Mg$_3$CrN$_3$ (space group Cmcm, #63) by r2SCAN -> chromium 3d occupation number per atom 4.6, Cr 3d-band center vs. VBM (occupied states) -3.04 eV, nitrogen 2p occupation number per atom 4.6, N 2p-band center vs. VBM (occupied states) -3.86 eV
RbCu(BF$_4$)$_2$ (space group R$\bar{3}$, #148) by r2SCAN -> hull distance 53 meV atom⁻¹, cohesive energy (E$_{coh}$) 4.82 eV/atom, crystallographic density D$_x$ 3.34 g/cc
a-In-Sn-Si-O (cation ratio In:Sn:Si = 48:34:18) by r2SCAN (remark: a learned potential made the glass) -> static dielectric constant 13.054
NaScCl$_4$ (space group C2/c, #15) by r²SCAN+rVV10 -> hull distance 27 meV atom⁻¹, cohesive energy (E$_{coh}$) 4.13 eV/atom, crystallographic density D$_x$ 2.30 g/cc
NbGe2 (space group P6222) by revTPSS -> crystallographic density D$_x$ 8.32 g/cc, Fermi-level density of states 0.50 per eV per atom [expt.: density = 8.295 g/cm³ (CrSi2 type, X-ray density)]
Mn$_3$Pd$_5$ (space group Cmmm, #65), tin dissolved at low concentration by r2SCAN (remark: it replaces Mn) -> dissolution enthalpy under solute-saturated conditions -0.08 eV, volume change of the host lattice 4.9 Å³ per solute atom
Föppl-structure LiO, Cu$_{\mathrm{Li}}$ center (site 2 of 2), 1 in every 16 substituted by r2SCAN (remark: doubtful) -> total spin magnetic moment of the cell 2 μB
AgTe$_2$ (space group Pa$\bar{3}$, #205) by r2SCAN -> Λ at κ$_{cum}$/κ$_L$ = 0.5 (r2SCAN phonon BTE, 300 K) 8.7 nm, four-phonon (4ph) share of scattering among the phonons responsible for heat transport at 300 K from the Peierls–Boltzmann equation in r2SCAN 11.4 %